Calculated properties

* hexagonal Y₃IrGa₃Si₂ (space group P-62m, #189): DFT (r2SCAN) unscreened Drude ħω_p 2.99 eV, smallest eigenvalue of the unscreened plasma frequency tensor 2.81 eV, lowest-energy plasmon 15.22 eV, solar absorptance at zero transmittance 51 %, fraction of daylight transmitted by a 10-nm-thick film 22 %, width of the energy range where the principal components of Re ε differ in sign 0.00 eV